formula & space group & theory & ratio of absorption cross-section to particle volume for a small sphere suspended in water at wavelengths of 400 to 700 nm [μm²/μm³] & ratio of absorption cross-section to particle volume for a small sphere suspended in water at wavelengths of 700 to 1350 nm [μm²/μm³] \\
\hline
Th3Si2 & P4/mbm & r2SCAN meta-GGA & 15 & 3.6 \\
orthorhombic ZnHf$_{2}$B$_{2}$ & No. 65 & r2SCAN meta-GGA & 12 & 5.7 \\
tetragonal GaPdAu$_{2}$ & No. 123 & r2SCAN meta-GGA & 16 & 5.8 \\
hexagonal Ag$_{3}$Sc$_{5}$ & No. 193 & r2SCAN meta-GGA & 23 & 7.0 \\
tetragonal PdLa$_{5}$Te$_{4}$ & No. 139 & r2SCAN+rVV10 & 14 & 18 \\
cubic CuIrRhNb & No. 216 & r2SCAN meta-GGA & 7.9 & 3.6 \\
hexagonal WSr$_{3}$N$_{3}$ & No. 176 & r2SCAN meta-GGA & 9.0 & 5.2 \\
orthorhombic Zn$_{5}$Rh$_{6}$Zr & No. 65 & r2SCAN meta-GGA & 15 & 6.3 \\
hexagonal Cu$_{3}$BaTe$_{3}$ & No. 176 & r2SCAN+rVV10 & 4.5 & 12 \\
hexagonal ZrHf$_{3}$N$_{4}$ & No. 194 & r2SCAN meta-GGA & 42 & 3.2 \\
rhombohedral InRhZr$_{6}$ & No. 148 & r2SCAN meta-GGA & 15 & 4.0 \\
Ti5MoIr6 & Immm & r2SCAN meta-GGA & 7.4 & 2.4 \\
tetragonal Pd$_{4}$LaSi$_{2}$ & No. 136 & r2SCAN meta-GGA & 19 & 5.6 \\
hexagonal CuDyGe & No. 186 & r2SCAN meta-GGA & 18 & 2.3 \\
hexagonal Ga$_{6}$Mg$_{2}$Y & No. 191 & r2SCAN meta-GGA & 9.8 & 3.2 \\
tetragonal AuCu$_{3}$Y$_{2}$Ge$_{4}$ & No. 115 & r2SCAN meta-GGA & 15 & 6.0 \\
TaW2Si6 & C222 & r2SCAN meta-GGA & 6.6 & 2.4 \\
rhombohedral ZrSc$_{2}$C$_{2}$ & No. 166 & r2SCAN meta-GGA & 17 & 9.5 \\
Mg2InGa & P4/mmm & r2SCAN meta-GGA & 7.3 & 2.5 \\
ZrFe2B2 & I4/mmm & r2SCAN meta-GGA & 15 & 4.5 \\
monoclinic Co$_{3}$MgP$_{2}$ & No. 12 & r2SCAN meta-GGA & 15 & 4.7 \\
orthorhombic CoY$_{2}$B$_{10}$ & No. 55 & r2SCAN meta-GGA & 12 & 7.7 \\
tetragonal Pd$_{4}$SrSi$_{2}$ & No. 136 & r2SCAN meta-GGA & 23 & 5.0 \\
tetragonal Co$_{2}$ErSi$_{2}$ & No. 139 & r2SCAN meta-GGA & 18 & 6.7 \\